Calculated properties

CsAcF4 (space group No. 123), +3% uniaxial strain along [001], other dimensions held / GGA-PBEsol / min. optical phonon freq. at Γ (imag. as negative) 56.12 cm⁻¹ / mean high-frequency relative permittivity 2.366 / n∞ (orientational average) 1.538 / optical birefringence (extraordinary minus ordinary) -0.008
Sr3CaPo4 (space group No. 65) / r2SCAN shifted to the HSE06 gap + spin-orbit coupling / n∞ 2.57 / optical dielectric constant 6.63 / optical constant n at 589 nm 3.01 / long-wavelength refractive-index anisotropy 0.001 / Δn(589 nm) 0.006 / lowest photon energy with direct absorption coefficient α_dir ≥ 1 μm⁻¹ 2.03 eV
BiAlCrO6 (space group No. 102) / r²SCAN / square root of the c-axis mean-square displacement (MSD) of Bi at 298 K 0.050 Å / Bi RMS displacement ⊥ c at 298 K 0.060 Å / square root of the c-axis mean-square displacement (MSD) of Al at 298 K 0.057 Å / Al RMS displacement ⊥ c at 298 K 0.065 Å / square root of the c-axis mean-square displacement (MSD) of Cr at 298 K 0.051 Å / Cr RMS displacement ⊥ c at 298 K 0.059 Å
Sr2Ta2O7 (space group No. 36), +3% biaxial strain in the (001) plane / GGA-PBEsol / average electron effective mass 0.76 m0
La3Pt7Ag2 (space group No. 166) / r²SCAN / N(EF) 0.56 per eV per atom
Ag2CdGeTe3Se (space group No. 8), vacant Cd site / r2SCAN+rVV10 with HSE06 band edges / no. of unpaired e⁻ (charge 0) 0.00 / no. of unpaired e⁻ (charge -1) 1 / no. of unpaired e⁻ (charge -2) 0.00
SrVHO2 (space group No. 123) / r²SCAN / Raman scattering efficiency of the most intense mode 0 ×10⁻⁹ per cm per sr / Raman scattering efficiency integrated over the whole spectrum 0 ×10⁻⁹ per cm per sr
Sc5Sb3S (space group No. 193) / r²SCAN / equilibrium crystal shape (ECS) elongation 1 / flatness of the crystal's equilibrium form 1.18 / Wulff area fraction of the main facet family 55 % / weighted surface energy γ̄ (Wulff shape) 0.94 J m⁻² / formation energy at a particle size of 5 nm -1.119 eV per atom / Wulff shape sphericity Ψ 0.94